Computed values

Mg6CuIn2 [P-62m] / r2SCAN / bulk resistivity times mean free path along the axis where the product is largest: 15.8 ×10⁻¹⁶ Ω m²
Fe3B0.75C0.25 [Pnma], random alloy / r2SCAN / mixing enthalpy ΔH_mix: 5.8 meV atom⁻¹ / interaction parameter Ω: 0.123 eV per shared site / net spin moment ms: 1.80 μB/atom / ρ_calc: 7.52 g/cm3 / departure of the cell volume from Vegard's law (positive if larger): -0.1 %
Zn2Ba2Si3 [Cmcm] / r2SCAN / NN Si–Si separation: 2.36 Å / shortest Zn–Si bond length: 2.53 Å / shortest Ba–Zn bond length: 3.27 Å / shortest Ba–Si bond length: 3.29 Å
chalcopyrite copper aluminum disulfide, (110)-plane biaxial strain: +3%, cell clamped out of plane / r2SCAN / lowest optical phonon frequency at Γ (imaginary shown as negative): 76.23 cm⁻¹